{"compound": "monoclinic IrLiSi₂O₆", "space_group": "C2/c", "method": "r2SCAN meta-GGA", "formation enthalpy [eV per atom]": -2.28}
{"compound": "tetragonal Cu₃PdSr₂Ge₄", "space_group": "P4̄m2", "method": "r2SCAN meta-GGA", "shear modulus G [GPa]": 36.0, "Young's modulus [GPa]": 94.2, "Poisson's ratio (μ)": 0.31, "calculated density [g cm⁻³]": 6.75, "bulk modulus −V(∂P/∂V) [GPa]": 81.4, "universal anisotropy index A^U": 0.23}